r²SCAN+SOC predicts that Fe4NiPt (Pmmm) has a magnetocrystalline anisotropy constant of 2.59 MJ/m³, a magnetocrystalline energy of 0.24 meV per magnetic atom, an anisotropy field of 3.2 T, a hardness parameter κ of 0.89, a theoretical maximum energy product of 809 kJ/m³ and a spin magnetisation of 2.02 T.
r²SCAN+SOC predicts that Co5Hf2B4 (Fmmm) has a magnetocrystalline anisotropy constant of 0.35 MJ/m³ and a magnetocrystalline energy of 0.062 meV per magnetic atom.
r²SCAN+SOC gives VNb6Tl2Cl18 (R-3) a magnetocrystalline anisotropy constant of -0.0023 MJ/m³, a magnetocrystalline energy of -0.0091 meV per magnetic atom and a spin magnetisation of 0.06 T.
r²SCAN+SOC predicts that Na2Mn2O3 (P43212) has a magnetocrystalline anisotropy constant of -0.30 MJ/m³ and a magnetocrystalline energy of -0.090 meV per magnetic atom.
r²SCAN+SOC gives NiCo14Fe (Amm2) a magnetocrystalline anisotropy constant of 0.015 MJ/m³, a magnetocrystalline energy of 0.0010 meV per magnetic atom and a spin magnetisation of 1.93 T.
r²SCAN+SOC gives PtIrRhFe (Pmmm) a magnetocrystalline anisotropy constant of 5.18 MJ/m³ and a magnetocrystalline energy of 1.8 meV per magnetic atom.
r²SCAN+SOC gives Pt9Pd2Mn (P4/mmm) a magnetocrystalline anisotropy constant of 0.75 MJ/m³, a magnetocrystalline energy of 0.85 meV per magnetic atom, an anisotropy field of 5.4 T, a hardness parameter κ of 2.77, a theoretical maximum energy product of 25 kJ/m³ and a spin magnetisation of 0.35 T.
r²SCAN+SOC predicts that RuMgLaBaO6 (I-4) has a magnetocrystalline anisotropy constant of 0.11 MJ/m³ and a magnetocrystalline energy of 0.083 meV per magnetic atom.
r²SCAN+SOC gives Zn6Pt2Mn (C2/m) a magnetocrystalline anisotropy constant of 0.37 MJ/m³, a magnetocrystalline energy of 0.30 meV per magnetic atom, an anisotropy field of 2.4 T, a hardness parameter κ of 1.72, a theoretical maximum energy product of 31 kJ/m³ and a spin magnetisation of 0.40 T.
r²SCAN+SOC predicts that Li2CrV(PO4)2(OH)2 (P-1) has a magnetocrystalline anisotropy constant of 0.033 MJ/m³, a magnetocrystalline energy of 0.018 meV per magnetic atom and a spin magnetisation of 0.34 T.
r²SCAN+SOC predicts that V14WFe (Cmmm) has a magnetocrystalline anisotropy constant of 0.24 MJ/m³, a magnetocrystalline energy of 0.079 meV per magnetic atom and a spin magnetisation of 0.11 T.
r²SCAN+SOC gives Pt12Pd3Ni (P4/mmm) a magnetocrystalline anisotropy constant of -0.41 MJ/m³, a magnetocrystalline energy of -0.61 meV per magnetic atom and a spin magnetisation of 0.22 T.